According to PBEsol, half-Heusler MgNiSb [F-43m] has a volume of the unit cell of 217.1 Å³, a number of atoms in the cell of 12 and a volume per atom of 18.09 Å³. At the r2SCAN level, Sr8Ag [I4/mmm] shows a volume of the unit cell of 888.4 Å³ and a number of atoms in the cell of 18. At the SevenNet-l3i5+D3(BJ) (machine-learned potential) level, Cu2InAlS4 [I-4] shows a volume of the unit cell of 309.9 Å³ and a number of formula units Z of 2. According to PET-MAD-S 1.6+D3(BJ) (machine-learned potential), Fr2CsK3Cl6 [C2/m] has a volume of the unit cell (24 atoms) of 884.0 Å³. At the EAM (force field) level, TaFe2 [Fd-3m] shows a volume of the unit cell (Z = 8) of 312.7 Å³. At the PBEsol level, SrAuSi3 [I4mm] shows a volume of the unit cell of 189.7 Å³ and a number of formula units Z of 2. According to r²SCAN+U+rVV10, Ni2SnO5 [P-1] has a volume of the unit cell (Z = 6) of 503.5 Å³. According to HSE06, Mg2AgBr5 [Cmcm] has a volume of the unit cell (32 atoms) of 901.5 Å³ and a volume per atom of 28.17 Å³. According to MACE-MPA-0 (machine-learned potential), Al3Ga2As3Sb2 [R3m] has a volume of the unit cell (hexagonal axes, 30 atoms) of 775.6 Å³. According to LDA, CsCl-type ScIr has a volume of the unit cell (Z = 1) of 31.55 Å³. According to r²SCAN+rVV10, KNi4Te4 [I4/mmm] has a volume of the unit cell of 400.9 Å³ and a number of formula units Z of 2. According to r2SCAN, Mg2PtZn6 [C2/m] has a volume of the unit cell of 285.3 Å³ and a number of formula units Z of 2. At the PBEsol level, ZnSe shows a volume of the unit cell of 179.0 Å³ and a number of atoms in the cell of 8. At the r2SCAN level, CaMgPt2P2 [Pmc21] shows a volume of the unit cell (Z = 2) of 219.5 Å³ and a volume per atom of 18.29 Å³. According to r2SCAN, LuAg(SO4)2 [P21/m] has a volume of the unit cell of 315.1 Å³ and a number of formula units Z of 2. At the HSEsol+SOC level, Ge2MgS2Te [P3m1] shows a volume of the unit cell (6 atoms) of 129.3 Å³. At the PBEsol level, Sc8ZnCuSe2S4 [C2/m] shows a volume of the unit cell (Z = 2) of 579.7 Å³. At the r²SCAN+D4 level, SiPNCl6 [P-1] shows a volume of the unit cell (Z = 2) of 445.9 Å³. At the r²SCAN+rVV10 level, Li3NbSe4 [Pna21] shows a volume of the unit cell of 781.4 Å³ and a number of atoms in the cell of 32. According to HSE06, Fe6TlGe [P4/mmm] (remark: doubtful: it relaxed to a cell whose proportions differ from the given one's by over 8%) has a volume of the unit cell (8 atoms) of 112.2 Å³. At the PBE level, heazlewoodite (Ni3S2) shows a volume of the unit cell (hexagonal axes) of 202.6 Å³ and a number of atoms in the cell of 15. At the r2SCAN level, Li6SrCa2O6 [R-3] shows a volume of the unit cell (hexagonal axes) of 492.7 Å³ and a number of atoms in the cell of 45. According to r²SCAN+rVV10, FeN3O3Br [P63mc] has a volume of the unit cell of 272.1 Å³, a number of formula units Z of 2 and a volume per atom of 17.01 Å³. At the EAM (force field) level, ε-Co [P4132] shows a volume of the unit cell of 230.1 Å³, a number of atoms in the cell of 20 and a volume per atom of 11.51 Å³. At the PBEsol level, Ti5Ta [P6/mmm] shows a volume of the unit cell (6 atoms) of 100.1 Å³. According to r2SCAN, Mo2Mn3Fe [P63/mmc] has a volume of the unit cell of 154.7 Å³, a number of formula units Z of 2 and a volume per atom of 12.89 Å³. At the EAM (force field) level, Ti3TaCoAl5 [P4mm] (remark: doubtful: it relaxed to a cell whose proportions differ from the given one's by over 8%) shows a volume of the unit cell of 167.1 Å³ and a number of atoms in the cell of 10. At the r2SCAN level, Si6B15N14 [P-3] shows a volume of the unit cell of 865.2 Å³, a number of formula units Z of 2 and a volume per atom of 12.36 Å³. At the r2SCAN level, Li2BaV2O7 [R32] shows a volume of the unit cell (hexagonal axes, 36 atoms) of 634.3 Å³ and a volume per atom of 17.62 Å³. At the AM05 level, YTiNi4Ga2 [P-6m2] shows a volume of the unit cell of 114.2 Å³, a number of atoms in the cell of 8 and a volume per atom of 14.28 Å³. According to r2SCAN, LuCr4Al8 [I4/mmm] has a volume of the unit cell of 415.2 Å³, a number of atoms in the cell of 26 and a volume per atom of 15.97 Å³. At the SevenNet-l3i5 (machine-learned potential) level, InAl3As4 [Pmm2] shows a volume of the unit cell of 200.5 Å³, a number of formula units Z of 1 and a volume per atom of 25.06 Å³.